Simulation summary

| Crystal | Symmetry | Method | Remark | Result |
|---|---|---|---|---|
| cubic Pt3Cd | Pm-3m | r²SCAN | - | conventional cell volume 64.60 Å³; number of atoms in the cell 4 |
| trigonal SnPt2S2Se4 | P3m1 | HSE06+D3(BJ) | - | conventional cell volume (9 atoms) 181.2 Å³ |
| monoclinic K3Tl2NpS6 | C2/m | r²SCAN+rVV10 | - | conventional cell volume 625.2 Å³; number of atoms in the cell 24; volume per atom 26.05 Å³ |
| monoclinic AlIn5PAs5 | Pm | r²SCAN | - | conventional cell volume 323.7 Å³; number of formula units Z 1 |
| hexagonal BaAu | P6_3/mmc | HSE03 | - | conventional cell volume 142.7 Å³; number of atoms in the cell 4; volume per atom 35.66 Å³ |
| cubic lead hafnium oxide | Pm-3m | LAK | - | conventional cell volume (5 atoms) 71.29 Å³; volume per atom 14.26 Å³ |
| monoclinic InGaBSb3 | Cm | PET-OMat-S (machine-learned potential) | - | conventional cell volume (Z = 4) 660.3 Å³ |
| cubic Ti3NbC | Pm-3m | r²SCAN+SOC | - | conventional cell volume (5 atoms) 75.22 Å³ |
| rhombohedral Ga3Al2AsSb4 | R3m | HSE06 | - | conventional cell volume (hexagonal axes) 837.7 Å³; number of atoms in the cell 30; volume per atom 27.92 Å³ |
| rhombohedral zinc silicon nitride | R3m | PET-OMAD-S+D3(BJ) (machine-learned potential) | - | conventional cell volume (hexagonal axes) 123.1 Å³; number of atoms in the cell 12 |
| KH | Fm-3m | PET-OMAD-S (machine-learned potential) | - | conventional cell volume 176.2 Å³; number of atoms in the cell 8 |
| CdI2-type titanium(II) chloride | - | LAK | it relaxed far from the starting structure | conventional cell volume (3 atoms) 69.84 Å³ |
| cubic Au2P | Fd-3m | PBEsol | - | conventional cell volume (24 atoms) 439.2 Å³; volume per atom 18.30 Å³ |
| rhombohedral Ba3Pt2 | R-3 | r²SCAN | - | conventional cell volume (hexagonal axes, 45 atoms) 1527 Å³ |
| hexagonal BaLi5 | P6/mmm | LDA | - | conventional cell volume 159.8 Å³; number of atoms in the cell 6 |
| tetragonal Ca2NiGa3Al4 | P-4m2 | PET-OMat-S (machine-learned potential) | - | conventional cell volume 193.3 Å³; number of formula units Z 1 |
| trigonal GdScWO6 | P321 | r²SCAN+U | - | conventional cell volume 342.9 Å³; number of atoms in the cell 27 |
| monoclinic BaSrMg2Ta2N6 | P2_1/m | r²SCAN | - | conventional cell volume 343.9 Å³; number of formula units Z 2 |
| tetragonal Pb5SSe4 | I4/m | PBEsol | - | conventional cell volume (20 atoms) 557.7 Å³ |
| orthorhombic La3LuBiSb3 | Amm2 | PBEsol | - | conventional cell volume 517.2 Å³; number of formula units Z 2; volume per atom 32.33 Å³ |
| monoclinic Ca2CN2I2 | C2/m | r²SCAN | - | conventional cell volume (Z = 2) 370.3 Å³ |
| La5GaAl2 | I4/mcm | r²SCAN | - | conventional cell volume 963.5 Å³; number of atoms in the cell 32 |
| monoclinic Pt5CuZn6 | P2/m | r²SCAN | - | conventional cell volume (12 atoms) 167.4 Å³; volume per atom 13.95 Å³ |
| tetragonal CsCl2 | I4/mmm | r²SCAN | - | conventional cell volume 473.4 Å³; number of formula units Z 4 |